Computed values

Q: What does r2SCAN meta-GGA give for rhombohedral Mg3Ni4ScTi8O24 (space group R-3, No. 148) (remark: the magnetic order is undecided)?
A: The magnetic moment is 3.00 μB per formula unit.

Task: estimate the r2SCAN+rVV10 result for rhombohedral K4Ce3InS8 (space group R-3m, No. 166).
Answer: magnetic moment 2.90 μB per formula unit

Task: estimate the HSE06 hybrid DFT result for tetragonal AgCuAl2S4 (space group I-4, No. 82).
Answer: magnetic moment 0.00 μB per formula unit

Q: What does DFT-LDA give for tetragonal Co4NiIn5 (space group P4/mmm, No. 123) (remark: other calculations of this phase find no net moment)?
A: The magnetic moment is 1.95 μB per formula unit.

Q: What does r2SCAN+U give for orthorhombic CuBe4O5 (space group Ama2, No. 40)?
A: The magnetic moment is 0.00 μB per formula unit.

Q: What does r2SCAN+rVV10 give for monoclinic TlSbTe2 (space group C2/m, No. 12)?
A: The magnetic moment is 0.00 μB per formula unit.

Q: What does r2SCAN meta-GGA give for tetragonal TlCu(CN)2 (space group P4/mmm, No. 123)?
A: The magnetic moment is 0.00 μB per formula unit.

Task: estimate the HSE06 hybrid DFT result for NaLuMg6S8 (space group R3m).
Answer: magnetic moment 0.00 μB per formula unit

Task: estimate the r2SCAN meta-GGA result for tetragonal Al2B (space group I4/m, No. 87).
Answer: magnetic moment 0.00 μB per formula unit

Task: estimate the r2SCAN meta-GGA result for tetragonal Lu7Pt16Cu8Be (space group P4/mmm, No. 123).
Answer: magnetic moment 0.00 μB per formula unit

Q: What does r2SCAN meta-GGA give for monoclinic NbFe2Pd6 (space group C2/m, No. 12)?
A: The magnetic moment is 6.94 μB per formula unit.

Q: What does HSEsol give for trigonal TlAg13In7Ga7O28 (space group P3, No. 143)?
A: The magnetic moment is 0.00 μB per formula unit.

Q: What does rev-vdW-DF2 give for hexagonal VWSe4 (space group P-6m2, No. 187)?
A: The magnetic moment is 0.86 μB per formula unit.

Task: estimate the r2SCAN meta-GGA result for triclinic Li3AlMo2O6(AsO4)2 (space group P-1, No. 2).
Answer: magnetic moment 0.00 μB per formula unit

Q: What does r2SCAN meta-GGA give for orthorhombic SmAlO3 (space group Pnma, No. 62) (remark: 4f moments left out)?
A: The magnetic moment is 0.00 μB per formula unit.

Task: estimate the r2SCAN meta-GGA result for orthorhombic CaMnHf2Se6 (space group P212121, No. 19) (remark: the magnetic order is undecided).
Answer: magnetic moment 0.00 μB per formula unit

Task: estimate the LAK result for orthorhombic BaCaSi (space group Pnma, No. 62).
Answer: magnetic moment 0.00 μB per formula unit

Task: estimate the r2SCAN+rVV10 result for tetragonal CsSrAl5Ge (space group P4/nmm, No. 129).
Answer: magnetic moment 0.00 μB per formula unit

Q: What does r2SCAN meta-GGA give for monoclinic La2Zr3Si4 (space group P21/c, No. 14)?
A: The magnetic moment is 0.56 μB per formula unit.

Task: estimate the r2SCAN+rVV10 result for tetragonal Ta3W4GeSi13 (space group I4mm, No. 107).
Answer: magnetic moment 0.00 μB per formula unit

Q: What does r2SCAN meta-GGA give for orthorhombic Ni2PtAl3 (space group Cmmm, No. 65)?
A: The magnetic moment is 0.00 μB per formula unit.

Q: What does r2SCAN meta-GGA give for inverse spinel Mg2TiO4 (space group Imma, No. 74)?
A: The magnetic moment is 0.00 μB per formula unit.

Task: estimate the r2SCAN meta-GGA result for cubic Mg8Ni15RuIn8 (space group F-43m, No. 216).
Answer: magnetic moment 3.82 μB per formula unit

Q: What does r2SCAN meta-GGA give for cubic NpMn2 (space group Fd-3m, No. 227) (remark: the magnetic order is undecided)?
A: The magnetic moment is 1.9 μB per formula unit.

Task: estimate the r2SCAN meta-GGA result for cubic ZrOsTe (space group F-43m, No. 216).
Answer: magnetic moment 0.00 μB per formula unit

Q: What does r2SCAN meta-GGA give for tetragonal MgSc2Mn (space group P4/mmm, No. 123)?
A: The magnetic moment is 1.87 μB per formula unit.

Q: What does r2SCAN meta-GGA give for trigonal Li2ScNbSn2 (space group P-3m1, No. 164)?
A: The magnetic moment is 0.00 μB per formula unit.

Task: estimate the r2SCAN meta-GGA result for tetragonal Rh2CoAl3 (space group P4/mmm, No. 123).
Answer: magnetic moment 0.47 μB per formula unit

Q: What does r2SCAN meta-GGA give for rhombohedral Ni3Ga2Te2 (space group R-3m, No. 166)?
A: The magnetic moment is 0.00 μB per formula unit.

Q: What does DFT (PBE) give for hexagonal NdFeAuSi3 (space group P-6m2, No. 187) (remark: another spin order may be lower)?
A: The magnetic moment is 3.34 μB per formula unit.

Task: estimate the DFT (PBE) result for tetragonal Co7PtPd6 (space group P4/mmm, No. 123) (remark: another spin order may be lower).
Answer: magnetic moment 15.65 μB per formula unit

Q: What does r2SCAN+D4 give for tetragonal AcTeBr (space group P4/nmm, No. 129)?
A: The magnetic moment is 0.00 μB per formula unit.